DFT results

Formula & Space group & System & Theory & Remark & Result \\
\hline
Sr2TaNO3 & Cmcm & -3.6% biaxial strain in the (010) plane & r²SCAN & doubtful: two programs disagree under PBEsol & energy relative to the unstrained cell 35.08 meV/atom \\
GaAlN$_{2}$ & P$\bar{4}$m2, no. 115 & biaxially strained by -0.8% in the (001) plane & GGA-PBEsol & - & energy relative to the unstrained cell 1.200 meV/atom; mean in-plane stress, positive in tension -2.153 GPa \\
2-MnP$_{4}$ & P$\bar{1}$, no. 2 & biaxially strained by +1% in the (010) plane & GGA-PBEsol & - & energy relative to the unstrained cell 3.575 meV/atom; mean in-plane stress, positive in tension 3.954 GPa \\
Nb$_{3}$Al & P4/mmm, no. 123 & +4.5% [110]/[001] shear strain & PET-OMat-S (machine-learned potential) & - & energy relative to the unstrained cell 5.850 meV/atom; shear stress 2.459 GPa \\
CdPb2S3 & Immm & -1.6% biaxial strain in the (001) plane & GGA-PBEsol & - & energy relative to the unstrained cell 4.437 meV/atom; mean in-plane stress, positive in tension -1.908 GPa \\
TiMoCu & P4/nmm, no. 129 & biaxially strained by -1.5% in the (100) plane & EAM (force field) & - & energy relative to the unstrained cell 4.210 meV/atom; mean in-plane stress, positive in tension -2.967 GPa \\
Al4PAs3 & P-4m2 & +2% biaxial strain in the (001) plane & PBEsol+D3(BJ) & - & energy relative to the unstrained cell 5.790 meV/atom; mean in-plane stress, positive in tension 2.102 GPa \\
RbScO$_{2}$ & P6$_{3}$/mmc, no. 194 & under uniaxial strain of +2% in the [1$\bar{1}$00] direction, other dimensions fixed & GGA-PBEsol & - & energy relative to the unstrained cell 3.790 meV/atom; uniaxial stress, positive in tension 4.154 GPa \\
C$_{5}$H$_{4}$N$_{2}$O$_{2}$ & P2$_{1}$/m, no. 11 & under uniaxial strain of -2% in the [010] direction & rVV10 & - & energy relative to the unstrained cell 0.315 meV/atom; uniaxial stress, positive in tension -0.544 GPa \\
Ge$_{6}$Se$_{5}$Te & C2/m, no. 12 & under uniaxial strain of -1% in the [010] direction & GGA-PBEsol & - & energy relative to the unstrained cell 0.673 meV/atom; uniaxial stress, positive in tension -0.880 GPa \\
Te2SeSO8 & Cm & -2.4% uniaxial strain along [100], other dimensions held & MACE-MPA-0 (machine-learned potential) & - & energy relative to the unstrained cell 2.226 meV/atom; uniaxial stress, positive in tension -1.862 GPa \\
Ru & - & under uniaxial strain of +1.5% in the [0001] direction & LDA & doubtful & energy relative to the unstrained cell 5.428 meV/atom \\
PbSb2O6-type CaSb$_{2}$O$_{6}$ & P$\bar{3}$1m, no. 162 & biaxially strained by -3% in the (0001) plane & GGA-PBEsol & - & energy relative to the unstrained cell 23.88 meV/atom; mean in-plane stress, positive in tension -9.616 GPa \\
CdAs$_{2}$ & I4$_{1}$22, no. 98 & biaxially strained by -1% in the (001) plane & GGA-PBEsol & - & energy relative to the unstrained cell 1.102 meV/atom; mean in-plane stress, positive in tension -0.603 GPa \\
wolframite-type MgWO$_{4}$ & P2/c, no. 13 & (001) biaxial strain, ε$_{∥}$ = +2%, ε$_{⊥}$ = 0 & SCAN+rVV10 & - & energy relative to the unstrained cell 8.368 meV/atom; mean in-plane stress, positive in tension 6.343 GPa \\
CaInF$_{6}$ & Fm$\bar{3}$m, no. 225 & biaxially strained by -3% in the (001) plane & GGA-PBEsol & - & energy relative to the unstrained cell 17.16 meV/atom; mean in-plane stress, positive in tension -4.872 GPa \\
Y$_{6}$C$_{3}$Se$_{2}$S & C2/m, no. 12 & biaxially strained by +0.5% in the (001) plane & r2SCAN+D3(BJ)-ATM & - & energy relative to the unstrained cell 0.708 meV/atom; mean in-plane stress, positive in tension 1.160 GPa \\
Cu$_{2}$Al$_{2}$S$_{3}$Te & C2, no. 5 & biaxially strained by +0.75% in the (100) plane & PET-MAD-S 1.6 (machine-learned potential) & - & energy relative to the unstrained cell 0.568 meV/atom; mean in-plane stress, positive in tension 0.590 GPa \\
NaScS2 & R-3m & +3% uniaxial strain along [11-20], other dimensions held & SevenNet-0+D3(BJ) (machine-learned potential) & - & energy relative to the unstrained cell 5.697 meV/atom; uniaxial stress, positive in tension 3.062 GPa \\
TaNO & C2/m, no. 12 & biaxially strained by -1.2% in the (100) plane & GGA-PBEsol & - & energy relative to the unstrained cell 4.255 meV/atom; mean in-plane stress, positive in tension -4.221 GPa \\
Ag$_{3}$Au$_{3}$O$_{4}$ & R$\bar{3}$m, no. 166 & under uniaxial strain of +3.6% in the [0001] direction & MACE-MPA-0 (machine-learned potential) & - & energy relative to the unstrained cell 3.029 meV/atom; uniaxial stress, positive in tension 1.494 GPa \\
Mg$_{3}$BN$_{3}$ & P6$_{3}$/mmc, no. 194 & biaxially strained by -0.75% in the (0001) plane & PET-MAD-S 1.6 (machine-learned potential) & - & energy relative to the unstrained cell 0.938 meV/atom; mean in-plane stress, positive in tension -1.628 GPa \\
Ca$_{2}$SnTe$_{3}$ & Immm, no. 71 & under uniaxial strain of +2% in the [010] direction & r²SCAN & - & energy relative to the unstrained cell 3.709 meV/atom; uniaxial stress, positive in tension 1.744 GPa \\
Ag$_{2}$HgSiS$_{3}$Te & Cm, no. 8 & biaxially strained by -2% in the (010) plane & GGA-PBEsol & - & energy relative to the unstrained cell 5.059 meV/atom; mean in-plane stress, positive in tension -1.674 GPa \\